Compound, Symmetry, Functional, Remark, Highest zone-center phonon [cm⁻¹]
KLaO2, R-3m, r²SCAN, without LO-TO splitting, 419
tetragonal intermetallic Ag₂CuSn, "I4̄m2, #119", PET-MAD-S 1.6 (machine-learned potential), doubtful: it relaxed to a cell whose proportions differ from the given one's by over 8%; without LO-TO splitting, 154
hexagonal molybdenum antimonide MoSb, "P6̄m2, #187", GGA-PBEsol, without LO-TO splitting, 256
tetragonal In₃As₂Sb, "I4̄m2, #119", GGA-PBEsol, without LO-TO splitting, 203